First-principles data

| Crystal | Symmetry | Functional | Energy barrier for interlayer sliding at the more resistant gap if two exist [meV/Å^2] |
|---|---|---|---|
| trigonal BiTeI (bismuth telluroiodide) | P-3m1 | rev-vdW-DF2 | 3.22 |